| Compound | Space group | Theory | Conventional cell volume [Å³] | Number of formula units Z |
|---|---|---|---|---|
| Bi5TiCe3 | P6_3/mcm | r²SCAN+rVV10 | 515.5 | 2 |